Q: What does r²SCAN+rVV10 give for cubic VFeSb(110)/ReO3-type ScF₃(110)?
A: The work of separation is 1.20 J/m2, the shortest distance across the interface is 1.94 angstrom and the interface dipole is -1.61 eV.

Q: What does r²SCAN+rVV10 give for tetragonal InGaP₂(112) [zincblende (110)]/cubic AlP(110)?
A: The work of separation is 2.10 J/m2, the shortest distance across the interface is 2.35 angstrom and the interface dipole is -0.07 eV.

Q: What does r²SCAN+rVV10 give for olivine-type BeAl₂O₄(100)/orthorhombic SrBi₂Ta₂O₉(110)?
A: The work of separation is 1.99 J/m2, the shortest distance across the interface is 1.75 angstrom and the interface dipole is 0.216 eV.

Task: estimate the r²SCAN+rVV10 result for CrB-type NiB(010)/tetragonal MgF₂(100) (remark: this method failed a lab check: work of separation).
Answer: work of separation 0.49 J/m2

Task: estimate the r²SCAN+rVV10 result for R-3m Sb(0001) on R-3c Fe2O3(0001) (remark: this method failed a lab check: work of separation).
Answer: work of separation 0.63 J/m2

Task: estimate the r²SCAN+rVV10 result for P63mc AlN(10-10) on R-3c Al2O3(01-12).
Answer: work of separation 1.53 J/m2, shortest distance across the interface 1.84 angstrom and interface dipole 0.0891 eV

Task: estimate the r²SCAN+rVV10 result for triclinic HfZrO₄(101) [baddeleyite (-101)]/monoclinic Te₂O₅(001).
Answer: work of separation 1.28 J/m2, shortest distance across the interface 1.94 angstrom and interface dipole -1.36 eV

Task: estimate the r²SCAN+rVV10 result for Fm-3m Ir(110) on P43212 Cu2S(102) (remark: this method failed a lab check: work of separation).
Answer: work of separation 3.08 J/m2

Task: estimate the r²SCAN+rVV10 result for Fm-3m Pt(100) on Pm-3m MgAu(110), fit 3.
Answer: work of separation 3.80 J/m2, shortest distance across the interface 2.61 angstrom and contact potential difference V_CPD 1.68 eV

Q: What does r²SCAN+rVV10 give for tetragonal TaO₂(100)/hexagonal NbSi₂(0001)?
A: The work of separation is 2.14 J/m2, the shortest distance across the interface is 1.75 angstrom and the contact potential difference V_CPD is 1.15 eV.

Q: What does r²SCAN+rVV10 give for monoclinic V₂O₅(001)/monoclinic SrSiO₃(10-1)?
A: The work of separation is 0.37 J/m2, the shortest distance across the interface is 2.63 angstrom and the interface dipole is 0.51 eV.

Q: What does r²SCAN+rVV10 give for rhombohedral Th₃N₄(0001)/tetragonal ThOS(001)?
A: The work of separation is 0.59 J/m2, the shortest distance across the interface is 2.41 angstrom and the interface dipole is -0.65 eV.

Task: estimate the r²SCAN+rVV10 result for Ag(111) on Sn-ended Ti2SnC(0001) (211 MAX structure).
Answer: work of separation 1.87 J/m2, min(W_sep, 2γ_metal) 1.87 J/m2, wetting angle 60 deg and interlayer distance at the interface 2.60 angstrom

Task: estimate the r²SCAN+rVV10 result for tetragonal CaMoO₄(001)/triclinic HfZrO₄(001) [baddeleyite (001)].
Answer: work of separation 2.12 J/m2, shortest distance across the interface 2.23 angstrom and interface dipole -0.34 eV

Q: What does r²SCAN+rVV10 give for the TiN(001)–fluorite-type CeO₂(110) interface (remark: this method failed a lab check: a work of adhesion's change between two substrates)?
A: The work of separation is 1.97 J/m2, the min(W_sep, 2γ_metal) is 1.97 J/m2 and the wetting angle is 84.0 deg.

Q: What does r²SCAN+rVV10 give for orthorhombic CaAg(010)/monoclinic As₂Se₃(010) (remark: this method failed a lab check: work of separation)?
A: The work of separation is 1.48 J/m2.